{"compound": "ZnInGaO₄ (zinc indium gallium oxide)", "space_group": "R3m", "system": "W substituting for In (W_In)", "method": "HSE", "remark": "further charges may be stable", "emission linewidth at 300 K for hole capture by the +2 charge state [eV]": 0.66}
{"compound": "iron-boron-carbon amorphous alloy (73 at.% Fe, 22 at.% B and 5 at.% C)", "method": "r²SCAN", "remark": "a learned potential made the glass", "harmonic heat capacity at 100 K [kJ/(kg K)]": 0.228, "harmonic heat capacity at 150 K [kJ/(kg K)]": 0.336, "harmonic heat capacity at 200 K [kJ/(kg K)]": 0.404, "harmonic heat capacity at 250 K [kJ/(kg K)]": 0.449, "harmonic heat capacity at 300 K [kJ/(kg K)]": 0.479, "harmonic heat capacity at 400 K [kJ/(kg K)]": 0.514}
{"compound": "wurtzite InAs", "space_group": "P6₃mc", "method": "G0W0 from r²SCAN, with spin-orbit coupling where it matters, averaged at 300 K, over all directions", "average effective mass of holes in one-shot GW [mₑ]": 0.495, "measured": "InAs (F-43m): hole mass = 0.41 m_e (mean value)"}
{"compound": "CaC₂-III", "system": "n-type conduction", "method": "r²SCAN + spin-orbit coupling", "(S²σ/τ)_max at T = 300 K [×10¹⁰ W/(m K² s)]": 7.9, "(S²σ/τ)_max at T = 600 K [×10¹⁰ W/(m K² s)]": 22, "(S²σ/τ)_max at T = 900 K [×10¹⁰ W/(m K² s)]": 39}
{"compound": "FeP3O9", "space_group": "P-1", "method": "r²SCAN+U", "iron electric field gradient (V_zz) [×10²¹ V/m²]": -5.81, "η of the EFG at Fe": 0.71}
{"compound": "ordered GaTe₀.₂₅S₀.₇₅", "space_group": "C2/m", "system": "P1 atomic arrangement with 44% mixed pairs", "method": "SevenNet-0+D3(BJ) (machine-learned potential)", "V/N [Å^3/atom]": 23.3}
{"compound": "Sr2Ni15Zn2", "space_group": "R-3m", "method": "r²SCAN", "electronic density of states at the Fermi level N(E_F) [per eV per atom]": 1.00}
{"compound": "NbRu(110) [P4/mmm] on top of SrAl₄O₇(001) [C2/c]", "method": "r²SCAN+rVV10", "smallest cross-interface atomic separation [Å]": 2.06, "interface dipole (ID) [eV]": 1.24}
{"compound": "Sr2AlO3H", "space_group": "I4mm", "system": "-1.5% biaxial strain in the (110) plane", "method": "HSE06+BSE", "exciton binding energy (lowest direct state) [eV]": 0.647, "E_opt (first bright exciton) [eV]": 5.360, "index of refraction n at a wavelength of 589 nm accounting for electron-hole attraction": 2.026}
{"compound": "SrAuCrTe₃ (strontium gold chromium telluride)", "space_group": "P2₁/m", "method": "HSE", "theoretical energy gap [eV]": 0.24}
{"compound": "intermetallic Ca₃Al₈", "space_group": "Immm", "method": "r²SCAN", "unscreened free-carrier plasma energy ħω_p [eV]": 4.49, "minimum unscreened ħω_p over polarizations [eV]": 2.47, "lowest volume plasmon energy E_p [eV]": 13.15, "LSPR quality factor −ε′/ε″ (λ = 633 nm)": 0.02, "opaque-surface solar absorptance α_sol [%]": 40, "daylight transmission at 10 nm thickness [%]": 18}
{"compound": "MgRhCuAu", "space_group": "Pmmm", "method": "r²SCAN", "Rh 4d orbital occupancy per atom": 8.8, "Rh 4d-band center vs. E_F (occupied states) [eV]": -1.76, "Cu 3d orbital occupancy per atom": 9.8, "Cu 3d-band center vs. E_F (occupied states) [eV]": -2.33, "Au 5d orbital occupancy per atom": 9.7, "Au 5d-band center vs. E_F (occupied states) [eV]": -4.91}
{"compound": "Zn(NO3)2", "space_group": "Pa-3", "method": "the study of doping limits (r²SCAN, against HSE06's band edges)", "n-type dopability limit below the conduction-band minimum (CBM) [eV]": 2.23, "p-type Fermi level limit above E_v [eV]": 1.23}
{"compound": "Cs₂AgH₃ (cesium silver hydride)", "space_group": "C2/c", "method": "HSE", "theoretical energy gap [eV]": 2.85}
{"compound": "T′-PdLa₂O₄", "space_group": "I4/mmm", "method": "r²SCAN", "density [g cm⁻³]": 7.16, "E_hull (compound itself excluded from the hull) [meV per atom]": 43, "cohesive energy E_c [eV/atom]": 6.15, "total DOS at the Fermi energy [per eV per atom]": 0.39, "measured": "density = 7.177 g/cm³ (powder, X-ray)"}
{"compound": "Sc5InSb2Te4", "space_group": "P1", "method": "r²SCAN", "V/N [Å^3/atom]": 27.0}
{"compound": "intermetallic BaCd₄La", "space_group": "F4̄3m", "method": "HSE", "minimum optical phonon frequency ω_min at the Γ point (imaginary modes negative) [cm-1]": 65.74}
{"compound": "Sr₀.₅Pb₀.₅GeO₃/LaGaO₃, coherently strained to (001)-oriented LaGaO₃", "method": "a dielectric-dependent hybrid + spin-orbit coupling", "VBO (Sr₀.₅Pb₀.₅GeO₃ relative to LaGaO₃) [eV]": 0.733, "theoretical energy gap of Sr₀.₅Pb₀.₅GeO₃ [eV]": 1.198, "theoretical energy gap of LaGaO₃ [eV]": 5.822}
{"compound": "O₂PdF₅", "space_group": "P1", "method": "r²SCAN+rVV10", "C44 [GPa]": 15.1, "C55 [GPa]": 5.8, "C66 [GPa]": 11.8, "C14 [GPa]": 0.5, "C15 [GPa]": -0.5, "C16 [GPa]": 0.1}
{"compound": "Fm-3m TbTe(100) on P21/c La2SiO5(010)", "method": "r²SCAN+rVV10", "remark": "this method failed a lab check: work of separation", "work of separation [J/m^2]": 0.69}
{"compound": "In2Ti2O7", "space_group": "C2/m", "method": "Boltzmann equation in r²SCAN", "off-diagonal fraction κ_OD/κ_L at 300 K (BTE, r2SCAN) [%]": 6.47, "maximum-to-minimum directional phonon thermal conductivity ratio at 300 K from the r²SCAN functional": 1.12, "κ_lat along the lowest-conductivity axis (T = 300 K, r²SCAN) [W m-1 K-1]": 5.81, "mean relative phonon linewidth at 300 K (r2SCAN) [%]": 3.2, "orientation-averaged phonon thermal conductivity at 300 K from r²SCAN Boltzmann transport calculations [W m-1 K-1]": 6.13}
{"compound": "C₉H₄OF₄", "space_group": "P1", "method": "r²SCAN+rVV10", "C45 [GPa]": 1.4, "C46 [GPa]": -0.1, "C56 [GPa]": 0.3}
{"compound": "Na₃IBr₂", "space_group": "Immm", "method": "r²SCAN+rVV10", "magnitude of C_Q(Br) [MHz]": 7.59, "max. NQR freq. (Br) [MHz]": 3.97}
{"compound": "SrBi₂O₄ (strontium bismuth oxide)", "space_group": "R3̄m", "method": "r²SCAN with the gap of HSE06, with independent particles", "film k at 193 nm": 1.12, "refractive index n of the film at 193 nm": 2.10}